Computed values

r2SCAN+rVV10 run on C8H24AuIP2 in Cmcm, No. 63 finished: ΔE_hull = 55 meV/atom, E_coh = 3.80 eV per atom, mass per unit volume = 2.04 g/cc, ΔE_f with SOC = -0.190 eV per atom
r2SCAN run on Cl6Na4Sn in Cmcm, No. 63 finished: ΔE_hull = 25 meV/atom, E_coh = 3.21 eV per atom, mass per unit volume = 2.72 g/cc, ΔE_f with SOC = -1.813 eV per atom
r2SCAN run on SrP2O6 in P21/c finished: ΔE_hull = 7 meV/atom, E_coh = 5.57 eV per atom, mass per unit volume = 3.19 g/cc; vs lab value: SrP2O6 (amorphous): density = 3.15 g/cm³ (melt-quenched glass)
r2SCAN+rVV10 run on AcAgCl6Fr2 in Fm-3m, No. 225 finished: ΔE_hull = 40 meV/atom, mass per unit volume = 4.86 g/cc, ΔE_f with SOC = -2.200 eV per atom
r2SCAN run on F6PbPdRb in Imma, No. 74 finished: ΔE_hull = 37 meV/atom, E_coh = 3.66 eV per atom, mass per unit volume = 5.31 g/cc, ΔE_f with SOC = -2.185 eV per atom
r2SCAN+rVV10 run on Ce2RbSe6Tl3 in C2/m, No. 12 finished: ΔE_hull = 64 meV/atom, E_coh = 4.00 eV per atom, mass per unit volume = 6.42 g/cc, ΔE_f with SOC = -1.240 eV per atom
r2SCAN+rVV10 run on C16H16Br2O4S2 in C2/c finished: ΔE_hull = 267 meV/atom, E_coh = 4.68 eV per atom, mass per unit volume = 1.96 g/cc
r2SCAN run on H2HfO4Rb2 in C2/m, No. 12 finished: ΔE_hull = 37 meV/atom, E_coh = 4.83 eV per atom, mass per unit volume = 5.30 g/cc, ΔE_f with SOC = -2.173 eV per atom
r2SCAN+rVV10 run on GeMg2Te4 in Pnma, No. 62 finished: ΔE_hull = 26 meV/atom, E_coh = 3.12 eV per atom, mass per unit volume = 4.95 g/cc, ΔE_f with SOC = -0.589 eV per atom
r2SCAN+U run on Ga4Mn2O9 in C2/c, No. 15 finished: ΔE_hull = 52 meV/atom, mass per unit volume = 5.98 g/cc
r2SCAN+U run on FO4PU in Pnma, No. 62 finished: ΔE_hull = 0.0 meV/atom, mass per unit volume = 6.02 g/cc
r2SCAN run on La2MgO12Sr2Ti3 in P1, No. 1 finished: ΔE_hull = 16 meV/atom, E_coh = 6.56 eV per atom, mass per unit volume = 5.59 g/cc
r2SCAN+rVV10 run on As4Ba2Ga2Sr in C2/m, No. 12 finished: ΔE_hull = 20 meV/atom, E_coh = 3.80 eV per atom, mass per unit volume = 5.31 g/cc
r2SCAN+U run on SrV4O8 in C2/m finished: ΔE_hull = 86 meV/atom, mass per unit volume = 3.93 g/cc
r2SCAN run on O7Ti3Tl2 in P21/m, No. 11 finished: ΔE_hull = 0.0 meV/atom, E_coh = 5.89 eV per atom, mass per unit volume = 6.28 g/cc, ΔE_f with SOC = -2.682 eV per atom
r2SCAN run on Ca3CdN in Pm-3m finished: ΔE_hull = 7 meV/atom, E_coh = 3.11 eV per atom, mass per unit volume = 3.43 g/cc
r2SCAN+rVV10 run on C19H16ClRh in C2, No. 5 finished: ΔE_hull = 174 meV/atom, E_coh = 5.16 eV per atom, mass per unit volume = 1.72 g/cc
r2SCAN run on Hf2CoIrSb2 in Pm finished: ΔE_hull = 19 meV/atom, E_coh = 5.79 eV per atom, mass per unit volume = 12.02 g/cc, ΔE_f with SOC = -0.845 eV per atom
r2SCAN+U run on Li4Mn5O10 in P-1, No. 2 finished: ΔE_hull = 37 meV/atom, mass per unit volume = 4.22 g/cc
r2SCAN run on CsTcF8 in P4/nmm finished: ΔE_hull = 0.0 meV/atom, E_coh = 3.64 eV per atom, mass per unit volume = 4.06 g/cc
r2SCAN run on HfO6RaSnSr in F-43m, No. 216 finished: ΔE_hull = 26 meV/atom, E_coh = 6.00 eV per atom, mass per unit volume = 8.24 g/cc, ΔE_f with SOC = -3.003 eV per atom
r2SCAN run on LaZnPO in P4/nmm finished: ΔE_hull = 0.0 meV/atom, E_coh = 5.00 eV per atom, mass per unit volume = 5.75 g/cc
r2SCAN run on NaO5PPu in C2/c, No. 15 finished: ΔE_hull = 30 meV/atom, E_coh = 5.56 eV per atom, mass per unit volume = 5.43 g/cc, ΔE_f with SOC = -2.841 eV per atom
r2SCAN run on CeClO3Sc in C2/m, No. 12 finished: ΔE_hull = 31 meV/atom, E_coh = 6.44 eV per atom, mass per unit volume = 4.50 g/cc
r2SCAN run on As3Na5Si in P21/c, No. 14 finished: ΔE_hull = 0.0 meV/atom, E_coh = 2.63 eV per atom, mass per unit volume = 2.99 g/cc
r2SCAN+rVV10 run on MnPt2Se6 in C2/m, No. 12 finished: ΔE_hull = 23 meV/atom, E_coh = 4.05 eV per atom, mass per unit volume = 7.58 g/cc, ΔE_f with SOC = -0.495 eV per atom
r2SCAN+rVV10 run on Cs3Np2RbSe6 in C2/m, No. 12 finished: ΔE_hull = 7 meV/atom, E_coh = 4.02 eV per atom, mass per unit volume = 5.61 g/cc, ΔE_f with SOC = -1.584 eV per atom
r2SCAN+rVV10 run on HITeTh in R3m, No. 160 finished: ΔE_hull = 0.0 meV/atom, E_coh = 4.42 eV per atom, mass per unit volume = 7.14 g/cc, ΔE_f with SOC = -1.250 eV per atom
r2SCAN+rVV10 run on P2Se6U in P42/m, No. 84 finished: ΔE_hull = 0.0 meV/atom, E_coh = 3.86 eV per atom, mass per unit volume = 5.06 g/cc, ΔE_f with SOC = -0.601 eV per atom
r2SCAN+rVV10 run on GdKMgSe3 in Cmcm, No. 63 finished: ΔE_hull = 67 meV/atom, E_coh = 4.30 eV per atom, mass per unit volume = 4.45 g/cc
r2SCAN run on Na10CaSi12 in I-43m finished: ΔE_hull = 12 meV/atom, E_coh = 3.10 eV per atom, mass per unit volume = 1.93 g/cc
r2SCAN+rVV10 run on C13H16O3 in P21 finished: ΔE_hull = 141 meV/atom, E_coh = 4.83 eV per atom, mass per unit volume = 1.35 g/cc